rhombohedral Ce1 Na4 S8 Tb3 [R-3m] by DFT (r2SCAN) => energy above hull 4 meV/atom, density 4.29 g/cm³, net moment without the 4f moments of Tb 1 μB per formula unit